DFT results

| Formula | Symmetry | Functional | Remark | Result |
|---|---|---|---|---|
| hexagonal Sm$_{5}$Ge$_{3}$C | P6$_{3}$/mcm, No. 193 | r²SCAN | - | DOS at the Fermi level 0.86 per eV per atom; bare linear specific-heat coefficient γ$_{b}$ 18.18 mJ/(mol K²); mass density 7.47 g/cm^3 |
| rhombohedral Hf$_{3}$Zr$_{9}$O$_{4}$ | R32, No. 155 | r²SCAN | - | energy above the ground-state hull 4 meV atom⁻¹; cohesive energy of the solid 6.61 eV per atom; DOS at the Fermi level 0.35 per eV per atom; bare linear specific-heat coefficient γ$_{b}$ 13.1 mJ/(mol K²); mass density 8.30 g/cm^3; heat of formation with spin-orbit effects included -1.504 eV per atom |
| rhombohedral CaSn(H$_{2}$PO$_{2}$)$_{6}$ | R$\bar{3}$, No. 148 | r²SCAN+rVV10 | - | constant-volume heat capacity at 50 K 102 J/(mol K); constant-volume heat capacity at 100 K 208 J/(mol K); constant-volume heat capacity at 200 K 326 J/(mol K); constant-volume heat capacity at 298 K 410 J/(mol K); constant-volume heat capacity at 600 K 582 J/(mol K); constant-volume heat capacity at 1000 K 682 J/(mol K) |
| DyPtGe | Pnma | r²SCAN | 4f levels left out | energy above the ground-state hull 8 meV atom⁻¹; DOS at the Fermi level 0.40 per eV per atom; bare linear specific-heat coefficient γ$_{b}$ 2.82 mJ/(mol K²); mass density 12.38 g/cm^3; heat of formation with spin-orbit effects included -1.225 eV per atom |
| SrLaPd10 | Pmmm | r²SCAN | - | energy above the ground-state hull 0.0 meV atom⁻¹; cohesive energy of the solid 4.39 eV per atom; DOS at the Fermi level 0.92 per eV per atom; bare linear specific-heat coefficient γ$_{b}$ 26.0 mJ/(mol K²); mass density 9.65 g/cm^3 |
| orthorhombic RhPt$_{3}$Ge$_{2}$ | Pmc2$_{1}$, No. 26 | r²SCAN | - | energy above the ground-state hull 69 meV atom⁻¹; cohesive energy of the solid 5.44 eV per atom; DOS at the Fermi level 0.25 per eV per atom; bare linear specific-heat coefficient γ$_{b}$ 3.48 mJ/(mol K²); mass density 15.27 g/cm^3; heat of formation with spin-orbit effects included -0.362 eV per atom |
| orthorhombic MnCr$_{2}$MoO$_{8}$ | Cmmm, No. 65 | r²SCAN+U | - | energy above the ground-state hull 38 meV atom⁻¹; DOS at the Fermi level 0.27 per eV per atom; bare linear specific-heat coefficient γ$_{b}$ 7.7 mJ/(mol K²); mass density 5.29 g/cm^3 |
| Sr2Pd4Al5 | Pnma | r²SCAN | - | energy above the ground-state hull 0.0 meV atom⁻¹; cohesive energy of the solid 4.22 eV per atom; DOS at the Fermi level 0.33 per eV per atom; bare linear specific-heat coefficient γ$_{b}$ 8.7 mJ/(mol K²); mass density 5.63 g/cm^3 |
| monoclinic Sc$_{4}$Ni$_{3}$C$_{5}$ | C2/m, No. 12 | r²SCAN | - | energy above the ground-state hull 100 meV atom⁻¹; cohesive energy of the solid 6.08 eV per atom; DOS at the Fermi level 0.37 per eV per atom; bare linear specific-heat coefficient γ$_{b}$ 10.3 mJ/(mol K²); mass density 4.59 g/cm^3 |
| tetragonal CrPt$_{6}$Sb | P4/mmm, No. 123 | r²SCAN | - | energy above the ground-state hull 59 meV atom⁻¹; cohesive energy of the solid 5.26 eV per atom; DOS at the Fermi level 0.96 per eV per atom; bare linear specific-heat coefficient γ$_{b}$ 18.08 mJ/(mol K²); mass density 17.73 g/cm^3; heat of formation with spin-orbit effects included -0.216 eV per atom |
| orthorhombic SrNb$_{2}$O$_{4}$ | Pbcm, No. 57 | r²SCAN | - | constant-volume heat capacity at 50 K 14.0 J/(mol K); constant-volume heat capacity at 100 K 44.1 J/(mol K); constant-volume heat capacity at 200 K 101.5 J/(mol K); constant-volume heat capacity at 298 K 133.0 J/(mol K); constant-volume heat capacity at 600 K 162.4 J/(mol K); constant-volume heat capacity at 1000 K 170.1 J/(mol K) |
| TiZn2In | P4/mmm | r²SCAN | - | energy above the ground-state hull 0.0 meV atom⁻¹; cohesive energy of the solid 2.73 eV per atom; DOS at the Fermi level 0.42 per eV per atom; bare linear specific-heat coefficient γ$_{b}$ 3.92 mJ/(mol K²); mass density 7.39 g/cm^3 |
| orthorhombic Sc$_{3}$Ni$_{4}$Ge$_{2}$Si$_{2}$ | Immm, No. 71 | r²SCAN, quasi-harmonic to first order, at constant pressure, with the electrons' part, if any | - | r2SCAN isobaric heat capacity at room temperature 255 J/(mol K) |
| hexagonal BaPt$_{4}$B | P6/mmm, No. 191 | r²SCAN | - | energy above the ground-state hull 0.0 meV atom⁻¹; cohesive energy of the solid 5.81 eV per atom; DOS at the Fermi level 0.38 per eV per atom; bare linear specific-heat coefficient γ$_{b}$ 5.40 mJ/(mol K²); mass density 14.8 g/cm^3; heat of formation with spin-orbit effects included -0.615 eV per atom |
| La3CuIn3 | C2/m | r²SCAN | - | energy above the ground-state hull 46 meV atom⁻¹; cohesive energy of the solid 3.80 eV per atom; DOS at the Fermi level 0.66 per eV per atom; bare linear specific-heat coefficient γ$_{b}$ 10.92 mJ/(mol K²); mass density 6.67 g/cm^3 |
| tetragonal V$_{2}$CrCo | P4/mmm, No. 123 | PBEsol+DMFT | - | electronic specific heat coefficient 15.456 mJ/(mol K²) |